First-principles data

1. CuZn2GaSe4 in I-4: DFT (r2SCAN) enthalpy of formation -0.71 eV per atom
2. MgIn₂S₄ in #186, under uniaxial strain of -1% in the [1-100] direction: r2SCAN+D3(BJ) unit cell dimension a 3.944 angstrom, unit cell dimension c 24.00 angstrom, mass density 3.899 g/cm³, average distance from each atom to its closest neighbor 2.469 angstrom, shortest Mg–neighbor distance in the first coordination shell 2.360 angstrom, d_max from Mg to its first coordination shell 2.606 angstrom; vs experiment: unstrained MgIn2S4 (spinel, Fd-3m): density 4.132 g/cm³ (X-ray density)
3. Ti2CoRhAs2 in Pm: DFT (r2SCAN) C44 74.0 GPa, C55 72.9 GPa, C66 79.1 GPa, C15 -12.0 GPa, C25 13.4 GPa, C35 1.1 GPa
4. K₂Fe(AsO₄)₂ in #147: r2SCAN+U arsenic electric field gradient (V_zz) -5.88 ×10²¹ V/m², η_Q(As) 0.77, modulus of the arsenic nuclear quadrupole coupling e²Qq/h 44.2 MHz, highest nuclear quadrupole resonance frequency of arsenic 24.2 MHz
5. CuAmCl6 in C2/m: r2SCAN+rVV10 shifted to the HSE06 gap refractive index in the long-wavelength limit 2.32, ε_∞ 5.36, index of refraction at 589 nm 3.53, long-wavelength birefringence 0.640, birefringence (λ = 589 nm) 2.600, direct optical absorption onset E_onset at 1 μm⁻¹ 1.81 eV
6. La₂NiRu₂ in #71: DFT (r2SCAN) La-5d N(E_F) per eV per La atom 0.51, La-4f N(E_F) per eV per La atom 0.054, Ni-3d N(E_F) per eV per Ni atom 0.69, Ru-4d N(E_F) per eV per Ru atom 0.62
7. SnBiP in #12: r2SCAN+rVV10 tin electric field gradient (V_zz) -7.13 ×10²¹ V/m², η_Q(Sn) 0.39, bismuth electric field gradient (V_zz) 19.5 ×10²¹ V/m², η_Q(Bi) 0.70, modulus of the bismuth nuclear quadrupole coupling e²Qq/h 199 MHz, highest nuclear quadrupole resonance frequency of bismuth 31.8 MHz
8. Mg2ZnTe3 in Cmc21: hybrid DFT (HSE06) calculated bandgap energy 2.96 eV